YAlO3 in R-3c, no. 167 | MACE-MPA-0 (machine-learned potential) | conventional cell volume (hexagonal axes, 30 atoms) 311.3 Å³
SrLa2SnO6 in R3, no. 146 | DFT (PBEsol) | conventional cell volume (hexagonal axes, Z = 3) 466.3 Å³
Sr3YScAs4 in Pnma, no. 62 | r2SCAN meta-GGA | conventional cell volume (Z = 4) 1039 Å³ | volume per atom 28.85 Å³
SrPt5Si3 in Cmcm, no. 63 | r2SCAN meta-GGA | conventional cell volume (Z = 4) 627.1 Å³
MgZnO2 in P4/nmm, no. 129 | HSE06 hybrid DFT | conventional cell volume 76.25 Å³ | number of formula units Z 2 | volume per atom 9.531 Å³
Ti3NbAl8 in Cm | r2SCAN meta-GGA | conventional cell volume 378.5 Å³ | number of formula units Z 2
Li2TeI6 in P-31m, no. 162 | optB88-vdW | conventional cell volume (Z = 1) 317.4 Å³
Nb5Cr in Cmmm, no. 65 | PET-OMat-S (machine-learned potential) | conventional cell volume 207.0 Å³ | number of atoms in the cell 12